| Formula | Case | Functional | Remark | (+2/+1) CTL above the VBM [eV] | (+2/+1) CTL below the CBM [eV] | (+1/0) CTL above the VBM [eV] | (+1/0) CTL below the CBM [eV] | (0/-2) CTL above the VBM [eV] | (0/-2) CTL below the CBM [eV] |
|---|---|---|---|---|---|---|---|---|---|
| alpha-zinc metaphosphate | O interstitial (O_i) | r2SCAN with HSE06 band edges | further charges may be stable | 0.25 | 6.83 | 1.94 | 5.14 | 3.27 | 3.81 |